DFT results

Crystal; Space group; System; Theory; Remark; Result
monoclinic zirconium(IV) oxide; -; F_i–H_i pair; r2SCAN; F_i–H_i can rearrange into a lower defect; "metastable transition level above valence band (0/-1) 4.32 eV; metastable transition level above valence band (-1/-2) 2.79 eV"
zircon-type hafnium(IV) silicate; -; F_O center; HSE06; the host may rearrange around F_O(-1); "metastable transition level above valence band (0/-1) 4.73 eV; metastable transition level below conduction band (0/-1) 2.51 eV"
monoclinic hafnium(IV) oxide; P21/c; v_O–H_i pair; r2SCAN; the atom fills the vacancy; "metastable transition level above valence band (+2/+1) 0.15 eV; metastable transition level above valence band (+1/0) 4.45 eV; metastable transition level above valence band (0/-1) 4.28 eV"